a-Fe₀.₇₁B₀.₁₇Ta₀.₁₂ was studied in r²SCAN (remark: a learned potential made the glass), where its density equals 9.160 g/cm³, its mean coordination equals 12.14, its mean bond length equals 2.534 Å and its formation energy equals 0.040 eV/atom.

Within HSE06, LiVTeO₆ (space group P3̄1c) is found to have a computed least direct gap of 3.00 eV, a computed band gap with spin-orbit coupling of 2.84 eV and a computed least direct gap with spin-orbit coupling of 3.00 eV.

the barium bismuth arsenide BaBiAs (space group P2₁/m) was studied in r2SCAN+rVV10, where its states at Fermi level with spin-orbit coupling equals 0.36 per eV per atom.

Within r2SCAN+DMFT at 600 K with a fixed double counting, ScMn6Ge6 (space group P6/mmm) is found to have a magnetic ions' share of the states at the poorer edge of the gap by DMFT, taken as 0 if there is no gap or a wide band sets it of 0.00 %.

Within HSE06, NaHgSbS₄ (space group I4̄) is found to have a computed band gap of 2.68 eV.

the gold aluminum telluride AuAlTe₂ (space group P4₂/m) was studied in r2SCAN+rVV10, where its bulk over shear modulus equals 2.18, its longitudinal sound speed equals 1.99 km/s, its transverse sound speed equals 1.06 km/s, its mean sound speed equals 1.18 km/s, its Debye temperature equals 110 K and its minimum lattice thermal conductivity equals 0.22 W/(m K).

Within r2SCAN+rVV10, the cesium potassium indium bromide CsK₂InBr₆ (space group R3) is found to have an energy above hull of 69 meV/atom, a cohesive energy of 3.00 eV/atom and a density of 3.45 g/cm³.

Within HSE06, TiGe₇O₁₆ (space group Cmmm) is found to have a volume of 9.4 Å³ per atom.

Ta5Nb6Rh (space group Cmmm) was studied in r²SCAN, where its computed band gap with spin-orbit coupling equals 0.00 eV.

YFeNi₂ intermetallic (space group R3̄m) was studied in r²SCAN, where its site moments (Ni) equals 0.54 μB.

Li3AlGa2O6 (space group P-31m) was studied in r²SCAN, where its energy of formation equals -2.41 eV per atom.

Within r2SCAN+rVV10 with HSE06 band edges, the rhombohedral AlF₃ (011̄2)/tetragonal SnO₂ (100) heterointerface is found to have a valence offset (film less substrate) of -2.33 eV and a conduction offset (film less substrate) of 5.57 eV.

Cs5FeO4 (space group P21/c) was studied in r2SCAN+U+rVV10, where its field gradient Vzz (Fe) equals 0.83 ×10²¹ V/m² and its field gradient's asymmetry (Fe) equals 1.

Within r²SCAN, the calcium technetium oxide Ca₂Tc₃O₈ (space group C2/m) is found to have a net moment of 0.00 μB per atom.

the lanthanum indium chloride LaInCl₆ (space group C2/c) was studied in rev-vdW-DF2, where its energy of formation equals -1.86 eV per atom.

Within derived from AMSET without the carriers' screening of phonons (r2SCAN's bands fitted to HSE06's, with spin-orbit coupling), and from the phonons' Boltzmann equation (r2SCAN+rVV10), Cd3BeTe4 (space group P-43m) is found to have a peak figure of merit with holes at 600 K for the lattice scaled from 300 K of 0.314.